First-principles data

At the r2SCAN with HSE06 band edges level, a nitrogen-on-oxygen substitution in Y4Ga2O9 (P21/c, No. 14) (site 4e at 0.32 0.73 0.39) shows a zero phonon line (electron capture at charge 0) of 3.09 eV, a relaxation energy (electron capture at charge 0) of 1.26 eV, a mean phonon energy (electron capture at charge 0) of 55 meV, a lower bound on the Huang Rhys factor (electron capture at charge 0) of 22.7, a classical barrier to nonradiative capture (electron capture at charge 0) of 0.66 eV and an emission peak if radiative (electron capture at charge 0) of 1.83 eV. According to r2SCAN, MnB4 (Immm, No. 71) has a net magnetic moment of 0.0 μB/atom. According to r2SCAN, Y2Ir4AlSn3 (P-4m2, No. 115) has a states at Fermi level with spin-orbit coupling of 0.57 per eV per atom. According to r2SCAN + spin-orbit coupling, BaHfN2 (P4/nmm, No. 129) has a undoped Seebeck coefficient (a, 900 K) of -403 μV/K. At the HSE06 level, LiGe2As3 (Imm2, No. 44) (remark: doubtful) shows a calculated smallest direct gap of 0.567 eV. At the r2SCAN level, Pd3AgZn4 (Pmmm, No. 47) shows a nearest neighbours (Pd–Zn) of 2.60 Å and a nearest neighbours (Ag–Zn) of 2.65 Å. At the r2SCAN level, Ba8InGe2 (C2/m) shows a states at the Fermi level per eV per atom of its element (Ba 5d) of 0.32, a states at the Fermi level per eV per atom of its element (In 5s) of 0.014, a states at the Fermi level per eV per atom of its element (In 5p) of 0.30, a states at the Fermi level per eV per atom of its element (Ge 4s) of 0.015 and a states at the Fermi level per eV per atom of its element (Ge 4p) of 0.073. According to GW (G0W0@r2SCAN), tetragonal PbO has a calculated band gap of 2.2 eV. Measurements on it find a band gap of 1.92 eV (α-PbO litharge, tetragonal). According to r2SCAN+U, Ba2YFeO6 (Fm-3m, No. 225) (remark: without LO-TO splitting) has a highest zone-center phonon frequency of 695 cm-1. At the r2SCAN level, RhAs2 (Pnnm, No. 58) shows a field gradient Vzz (Rh) of 7.42 ×10²¹ V/m², a field gradient's asymmetry (Rh) of 0.60, a field gradient Vzz (As) of -13.3 ×10²¹ V/m², a field gradient's asymmetry (As) of 0.29, a quadrupole coupling size (As) of 100 MHz and a highest NQR line (As) of 50.8 MHz. At the r2SCAN level, ScPdGa (Pnma, No. 62) shows a surface energy of the lowest termination of the easiest face of 1.27 J/m² and a work function of the lowest termination of the easiest face of 3.81 eV. According to r2SCAN+rVV10 shifted to the HSE06 gap, Rb2PuI2Br4 (C2/m, No. 12) has a refractive index at long wavelengths of 1.95, an electronic permittivity of 3.79, a refractive index at 589 nm of 2.07, a birefringence at long wavelengths of 0.120, a birefringence at 589 nm of 0.155 and an onset of direct absorption at 1 per μm of 1.98 eV.